Simulation summary

* NbTaP2 (space group No. 156): rSCAN theoretical E_gap 0.00 eV
* GaLuN2 (space group No. 156): HSEsol theoretical minimum direct band gap 2.91 eV, mass per unit volume 9.01 g/cc, signed distance to the hull of all other phases (positive above) 231 meV/atom
* CrRh2Sb (space group No. 139): DFT (PBE) mass per unit volume 10.22 g/cc, signed distance to the hull of all other phases (positive above) 40 meV/atom, cohesive energy 4.81 eV atom⁻¹, N(EF) 0.65 per eV per atom
* Ga5ZnZr2 (space group No. 139): r2SCAN meta-GGA magnetic moment 0.00 μB/atom